Simulation summary

According to r2SCAN+U+rVV10, NiCl6F2 (C2/m, #12) has an E_hull of 159 meV per atom, a density of states at the Fermi level of 0.29 per eV per atom, an unrenormalised electronic heat capacity coefficient of 6.21 mJ/(mol K²) and a volumetric mass density of 2.82 g cm⁻³. According to r²SCAN, MnAu2Sn6 (Immm, #71) has an E_hull of 96 meV per atom, a cohesive energy of the solid of 3.31 eV/atom, a density of states at the Fermi level of 0.36 per eV per atom, an unrenormalised electronic heat capacity coefficient of 7.56 mJ/(mol K²), a volumetric mass density of 8.72 g cm⁻³ and a formation energy E_f calculated with spin–orbit coupling (SOC) of -0.026 eV/atom. According to r2SCAN+rVV10, SrCa2InO (P4/mmm, #123) has an E_hull of 36 meV per atom, a cohesive energy of the solid of 3.93 eV/atom, a density of states at the Fermi level of 0.50 per eV per atom, an unrenormalised electronic heat capacity coefficient of 5.90 mJ/(mol K²) and a volumetric mass density of 4.07 g cm⁻³. According to r²SCAN, K2Cu4Am4S9 (C2/m, #12) has an E_hull of 8 meV per atom, a cohesive energy of the solid of 4.22 eV/atom, a density of states at the Fermi level of 0.46 per eV per atom, an unrenormalised electronic heat capacity coefficient of 20.3 mJ/(mol K²), a volumetric mass density of 6.29 g cm⁻³ and a formation energy E_f calculated with spin–orbit coupling (SOC) of -1.457 eV/atom. At the r²SCAN level, Ti3Fe8In (R3m, #160) shows an E_hull of 9 meV per atom, a cohesive energy of the solid of 4.64 eV/atom, a density of states at the Fermi level of 0.50 per eV per atom, an unrenormalised electronic heat capacity coefficient of 14.3 mJ/(mol K²) and a volumetric mass density of 7.19 g cm⁻³. At the r2SCAN+rVV10 level, digallium tritelluride (Ga2Te3) (Cm, #8) shows an E_hull of 95 meV per atom, a cohesive energy of the solid of 3.00 eV/atom, a density of states at the Fermi level of 0.24 per eV per atom, an unrenormalised electronic heat capacity coefficient of 2.80 mJ/(mol K²), a volumetric mass density of 5.55 g cm⁻³ and a formation energy E_f calculated with spin–orbit coupling (SOC) of -0.283 eV/atom. Measurements on Ga2Te3 (F-43m) find a cohesive energy of 3.04 eV per atom (heats of formation) and a formation enthalpy of -199 kJ/mol (298 K, calorimetry). Measurements on Ga2Te3 (α, F-43m) find a density of 5.57 g/cm³ (300 K). At the PBEsol+DMFT level, the (001) face of Ni4S (P-421c, #114) (5.0 Å film) shows an electronic specific heat coefficient C_el/T of 79.10 mJ/(mol K²). According to PBEsol+DMFT at 600 K with a fixed double counting, Tb4Mg3Co2 (P2/m, #10) (remark: 4f levels left out) has a magnetic-ion PDOS normalized to the total DOS at the poorer DMFT gap edge (0 when the gap is absent or determined by a wide band) of 0.00 % and an electronic heat capacity coefficient by DMFT of 25.11 mJ/(mol K²). According to PBEsol+DMFT, Co8NiAg (P3m1) (+1% biaxial strain in the (11-20) plane) has an electronic specific heat coefficient C_el/T of 149.8 mJ/(mol K²). According to r²SCAN, YCoZn (C2/m, #12) has an E_hull of 86 meV per atom, a cohesive energy of the solid of 3.65 eV/atom, a density of states at the Fermi level of 0.57 per eV per atom, an unrenormalised electronic heat capacity coefficient of 4.05 mJ/(mol K²) and a volumetric mass density of 6.55 g cm⁻³. According to r²SCAN, silver gallium diselenide (AgGaSe2) (P42/m, #84) has a frequency of the lowest Γ-point optical mode (negative values denote imaginary frequencies) of 40.31 cm^-1, a mean coefficient of linear thermal expansion at T = 300 K of 1.785 ppm/K, a linear thermal expansivity normal to the c-axis at 300 K of 5.456 ppm/K, a c-axis coefficient of thermal expansion (CTE) at 300 K of -5.557 ppm/K, a macroscopic Grüneisen parameter at 300 K of 0.032 and a C_p at 300 K of 95.08 J/(mol K). As measured, AgGaSe2 (I-42d) has a linear thermal expansion coefficient of 7.1 10⁻⁶/K (300 K). As measured, AgGaSe2 (chalcopyrite, I-42d) has a linear thermal expansion coefficient of 6.5 10⁻⁶/K (301 K, average over axes, X-ray powder diffraction) and a linear thermal expansion coefficient of -13.3 10⁻⁶/K (along c, 301 K, X-ray powder diffraction). At the r²SCAN level, Ag2CdO4 (I41/amd) shows a constant-volume heat capacity at 50 K of 35.0 J/(mol K), a constant-volume heat capacity at 100 K of 68.6 J/(mol K), a constant-volume heat capacity at 200 K of 114.8 J/(mol K), a constant-volume heat capacity at 298 K of 140.0 J/(mol K), a constant-volume heat capacity at 600 K of 164.5 J/(mol K) and a constant-volume heat capacity at 1000 K of 170.8 J/(mol K).